DFT results

monoclinic GaAlS₃ (#9) by SevenNet-0 (machine-learned potential) → unit-cell volume 448.8 Å³, number of formula units Z 4
cubic TaNiCu₄ (#216) by r²SCAN+rVV10 → volume of the conventional unit cell 291.6 Å³, number of atoms in the cell 24
orthorhombic SrO₂ (strontium dioxide) (#71) by SevenNet-l3i5 (machine-learned potential) → cell volume V 92.97 Å³, number of formula units Z 2, volume per atom 15.50 Å³
monoclinic ZrTiSi₄ (#6) by SevenNet-0 (machine-learned potential) → cell volume V 94.34 Å³, number of formula units Z 1
Y2Sb4O8BrCl (I4/mmm) by DFT (LDA) → volume of the unit cell (32 atoms) 489.1 Å³
zinc-blende GaSb (F-43m) by optB88-vdW → cell volume V (8 atoms) 244.2 Å³
LiNiMnO4 (Imma) by r²SCAN+U → conventional cell volume 268.0 Å³, number of formula units Z 4
hexagonal CoSn₈ (#189) by DFT (r2SCAN) → unit cell volume 226.9 Å³, number of formula units Z 1
tetragonal Sc₂Ni₂Rh₄P (#139) by DFT (r2SCAN) → unit cell volume 259.4 Å³, number of formula units Z 2
hexagonal Ta₃HfC₂ (#194) by MACE-MPA-0 (machine-learned potential) → unit cell volume (Z = 2) 171.1 Å³, volume per atom 14.26 Å³
tetragonal CaLa₂Ga₃ (#123) by MACE-MPA-0 (machine-learned potential) → unit cell volume 155.8 Å³, number of formula units Z 1, volume per atom 25.97 Å³
triclinic Cs₄Tl₄Te₄SeS (#2) by PET-OMat-S+D3(BJ) (machine-learned potential) → unit-cell volume 591.9 Å³, number of atoms in the cell 14
trigonal Ba₅Ga₆H₂ (#165) by DFT (r2SCAN) → cell volume 758.7 Å³, number of formula units Z 2
trigonal KNi₃Se₆ (#162) by r²SCAN+rVV10 → conventional cell volume (Z = 1) 247.7 Å³
trigonal RhRu₂ (#164) by DFT (PBE) → unit-cell volume 41.67 Å³, number of formula units Z 1
monoclinic W₂MoCo₂Ni₇ (#12) by EAM (force field) → cell volume 287.8 Å³, number of formula units Z 2
orthorhombic Y₆Co₂Ge (#71) by DFT (r2SCAN) → unit cell volume (Z = 4) 886.7 Å³
RuIr2 (Cmcm) by r²SCAN+SOC → unit cell volume (Z = 4) 168.0 Å³, volume per atom 14.00 Å³
orthorhombic TmFePd₃C (#62) by DFT (PBE) → unit cell volume (24 atoms) 360.7 Å³
monoclinic In₃Ga₃SSe₅ (#8) by rVV10 → volume of the conventional unit cell (Z = 2) 665.1 Å³
tetragonal K₂SnTe₅ (#140) by r²SCAN+rVV10 → volume of the unit cell (Z = 4) 1101 Å³
monoclinic GeSi₄C₅ (#8) by DFT (PBEsol) → cell volume (20 atoms) 212.9 Å³
TiNbCSi (R3m) by DFT (PBE) → volume of the unit cell (hexagonal axes) 164.1 Å³, number of atoms in the cell 12
monoclinic Cd₄SSeTe₂ (#6) by PET-OMAD-S (machine-learned potential) → unit-cell volume (8 atoms) 240.9 Å³, volume per atom 30.11 Å³
tetragonal RbMgP (#129) by DFT (PBEsol) → volume of the unit cell 157.1 Å³, number of atoms in the cell 6
Sb2Al2P3As (P3m1) by DFT (LDA) → cell volume V 195.5 Å³, number of atoms in the cell 8, volume per atom 24.44 Å³
trigonal V₁₀BSi₆ (#162) by DFT (PBE) → unit-cell volume (Z = 1) 214.9 Å³
inverse perovskite Ti₃InN by hybrid DFT (HSE06) → unit cell volume 72.08 Å³, number of atoms in the cell 5
cubic ScAgZnAl (#216) by DFT (PBEsol) → cell volume V (16 atoms) 265.3 Å³
HfZrO4 (Cmmm) by hybrid DFT (HSE06) → unit cell volume (12 atoms) 152.0 Å³
Zr2N2O (C2/m) by DFT (PBEsol) → cell volume (Z = 4) 273.8 Å³
tetragonal SnSi₂Ge₃ (#119) by GFN1-xTB (tight binding) → unit cell volume (12 atoms) 294.4 Å³